Task: estimate the EAM (force field) result for FeCo6Ni2 (C2/m, #12).
Answer: volume of the conventional unit cell 200.3 Å³, number of formula units Z 2 and volume per atom 11.13 Å³

Q: What does RPBE give for SiI4 (Pa-3, #205) (remark: it relaxed far from the starting structure)?
A: The volume of the conventional unit cell is 3092 Å³ and the number of formula units Z is 8.

Task: estimate the PET-OMat-S (machine-learned potential) result for BeCd3S2Se2 (R3m, #160).
Answer: volume of the conventional unit cell (hexagonal axes, Z = 3) 594.9 Å³

Q: What does r²SCANh give for KLa2NbO6 (P21/c, #14)?
A: The volume of the conventional unit cell (Z = 2) is 308.2 Å³.

Q: What does r²SCAN+rVV10 give for CsMgSiTe3 (C2/m)?
A: The volume of the conventional unit cell (24 atoms) is 860.6 Å³.

Q: What does Stillinger-Weber (force field) give for CdHg4STe4 (Cm, #8)?
A: The volume of the conventional unit cell is 635.5 Å³ and the number of formula units Z is 2.

Q: What does r²SCAN give for YPdSb (P63mc, #186)?
A: The volume of the conventional unit cell is 135.1 Å³ and the number of formula units Z is 2.

Task: estimate the r²SCAN result for WNi3Pt (Cm, #8).
Answer: volume of the conventional unit cell (10 atoms) 124.0 Å³

Q: What does r²SCAN give for SrPd2Zn (R-3m, #166)?
A: The volume of the conventional unit cell (hexagonal axes, 36 atoms) is 691.9 Å³.

Task: estimate the LDA result for GeYSbS4 (I-4m2, #119).
Answer: volume of the conventional unit cell 308.3 Å³ and number of atoms in the cell 14

Task: estimate the r²SCAN result for Ni2Pt3 (P-3m1, #164).
Answer: volume of the conventional unit cell (Z = 1) 69.35 Å³

Task: estimate the MACE-MPA-0 (machine-learned potential) result for MgScIrSi (F-43m).
Answer: volume of the conventional unit cell 249.9 Å³, number of atoms in the cell 16 and volume per atom 15.62 Å³

Task: estimate the r²SCAN result for SrCa2Co3N3 (Pmmm).
Answer: volume of the conventional unit cell 140.2 Å³ and number of atoms in the cell 9

Task: estimate the r²SCAN+rVV10 result for MgPtTe (F-43m).
Answer: volume of the conventional unit cell 253.8 Å³ and number of atoms in the cell 12

Task: estimate the r²SCAN+rVV10 result for RbLa2AuS4 (Cmcm).
Answer: volume of the conventional unit cell (32 atoms) 860.2 Å³

Q: What does RPBE+D3 give for zincblende InSb (F-43m, #216)?
A: The volume of the conventional unit cell (Z = 4) is 288.4 Å³.